DFT results

| formula | symmetry | functional | result |
|---|---|---|---|
| monoclinic Hf$_5$B$_2$ | C2/c | DFT-r2SCAN | unit cell volume (28 atoms) 483.8 Å³ |
| Sc2AgGa2 | P4/mbm | DFT-r2SCAN | unit cell volume (Z = 2) 188.5 Å³ |
| orthorhombic ZrNiSi$_2$ | Cmcm | MS-B86bl | unit-cell volume (Z = 4) 232.9 Å³ |
| tetragonal SrMnIn$_2$ | P4/nmm | DFT-PBEsol | volume of the conventional unit cell (8 atoms) 219.0 Å³ |
| tetragonal NbIr$_2$Cu | I4/mmm | DFT-PBEsol | unit cell volume 113.9 Å³; number of formula units Z 2 |
| tetragonal BaLa$_2$N$_2$ | I4/mmm | DFT-PBEsol | cell volume V 257.2 Å³; number of atoms in the cell 10 |
| orthorhombic Rb$_2$PdF$_2$Br$_2$ | Pmm2 | r2SCAN+D3(BJ) | unit cell volume 188.0 Å³; number of formula units Z 1; volume per atom 26.86 Å³ |
| Ag2HgBr2I2 | P1 | PET-OMat-S (machine-learned potential) | conventional cell volume 260.5 Å³; number of atoms in the cell 7 |
| orthorhombic lithium chromate | Cmcm | PET-OMAD-S (machine-learned potential) | volume of the conventional unit cell 297.7 Å³; number of atoms in the cell 28 |
| monoclinic Y$_2$NiGeO$_6$ | P2$_1$/c | r2SCAN+U | unit-cell volume (20 atoms) 218.8 Å³; volume per atom 10.94 Å³ |
| rhombohedral BaAgZn$_2$ | R3m | DFT-HSE06 | volume of the unit cell (hexagonal axes) 319.9 Å³; number of atoms in the cell 12 |
| Y3Cu2Au | P4/mmm | r2SCAN+SOC | volume of the unit cell (Z = 1) 129.1 Å³ |
| monoclinic RePdP$_2$ | P2$_1$/m | r2SCAN+rVV10 | volume of the conventional unit cell (Z = 2) 117.4 Å³; volume per atom 14.67 Å³ |
| monoclinic SrSb$_2$ | P2$_1$/m | DFT-r2SCAN | unit cell volume 195.7 Å³; number of formula units Z 2 |
| orthorhombic TaMo$_7$ | Cmmm | DFT-PBEsol | conventional cell volume 249.2 Å³; number of atoms in the cell 16 |
| orthorhombic Al$_5$PSb$_4$ | Imm2 | PET-MAD-S 1.6 (machine-learned potential) | unit cell volume 549.5 Å³; number of formula units Z 2 |
| tetragonal Cs$_3$OsF$_7$ | P4/mbm | DFT-r2SCAN | cell volume (22 atoms) 454.5 Å³ |
| monoclinic Bi$_2$Sb$_2$As$_3$P | Cm | DFT-r2SCAN | unit cell volume (16 atoms) 435.4 Å³ |
| rhombohedral K$_4$CdP$_2$ | R$\bar{3}$m | DFT-PBEsol | volume of the conventional unit cell (hexagonal axes, Z = 3) 736.3 Å³; volume per atom 35.06 Å³ |
| monoclinic W$_2$S$_3$Se | Cm | DFT (LDA) | unit cell volume 211.4 Å³; number of atoms in the cell 12; volume per atom 17.62 Å³ |
| tetragonal AgHgPb$_4$ | I422 | DFT-r2SCAN | cell volume V (12 atoms) 331.0 Å³; volume per atom 27.58 Å³ |
| trigonal PbB$_2$S$_3$F$_2$ | P31m | BEEF-vdW | volume of the conventional unit cell 144.4 Å³; number of atoms in the cell 8 |
| hexagonal TiMoN$_2$ | P$\bar{6}$m2 | optB88-vdW | unit cell volume (4 atoms) 39.32 Å³ |
| monoclinic thallium tetrafluoroaluminate | C2/c | DFT-r2SCAN | unit cell volume 326.6 Å³; number of atoms in the cell 24; volume per atom 13.61 Å³ |
| hexagonal Zr$_6$ReBi$_2$ | P$\bar{6}$2m | DFT-r2SCAN | cell volume V (9 atoms) 205.3 Å³; volume per atom 22.81 Å³ |
| Li2ZnBr2Cl2 | Cmm2 | DFT-PBEsol | conventional cell volume (14 atoms) 343.3 Å³ |
| tetragonal KScOF$_2$ | P4/mmm | r2SCAN+rVV10 | unit cell volume 69.80 Å³; number of formula units Z 1 |
| tetragonal Ba$_2$Al$_7$Si | P$\bar{4}$m2 | DFT-PBEsol | unit cell volume (Z = 1) 225.9 Å³ |
| h-TiAl$_2$ | - | mBEEF | unit cell volume (12 atoms) 186.8 Å³ |
| chalcopyrite lithium gallium telluride | I$\bar{4}$2d | DFT-HSE06 | unit cell volume (Z = 4) 477.9 Å³ |
| cubic CaCu$_5$ | F$\bar{4}$3m | MACE-MPA-0 (machine-learned potential) | unit cell volume 356.7 Å³; number of formula units Z 4 |
| orthorhombic germanium dioxide | C222$_1$ | DFT-PBE | volume of the unit cell (Z = 8) 407.5 Å³ |